First-principles data

Compound; Space group; Case; Functional; Cubic anharmonic force as a percentage of the harmonic force at classical thermal displacements; 100 × τ_4ph⁻¹/τ_total⁻¹ for heat-carrying modes; Coherences' conductivity κ_C as a percentage of total lattice thermal conductivity
ordered SrSe0.75S0.25; R-3m; at 600 K; r²SCAN+rVV10; 27; 19; 6
neodymium diselenide; P21/c; at 300 K; r²SCAN+rVV10; 16; 6; 7
AlMnNd3S7; P63; at 600 K; DFT-r2SCAN; 25; 8; 27
Cs3NbSe4; Pnma; at 300 K; r²SCAN+rVV10; 21; 23; 57
Ba3As2O; Pbam; at 300 K; r²SCAN+rVV10; 22; 9; 22
MoSnGaO6; P42nm; at 600 K; r²SCAN+U; 19; 8; 13
spinel manganese dioxide; -; at 300 K; r²SCAN+U; 12; 2; 1
perovskite erbium chromite; -; at 600 K; r²SCAN+U; 19; 14; 12
CdCu2O4; I41/a; at 600 K; DFT-r2SCAN; 21; 12; 12
Gd2VO8As; I-4m2; at 300 K; DFT-r2SCAN; 15; 5; 3
chalcopyrite NaPN2; I-42d; at 600 K; DFT-r2SCAN; 18; 13; 8
FeTa2O6; P42/mnm; at 300 K; r²SCAN+U; 15; 11; 9